{"formula": "PdCo2Sn4", "sg": "R-3m", "xc": "PET-OMat-S (machine-learned potential)", "volume [Å³ per atom]": 19.3}
{"formula": "Pb2CdSe3", "sg": "P-3m1", "xc": "LDA", "volume [Å³ per atom]": 25.3}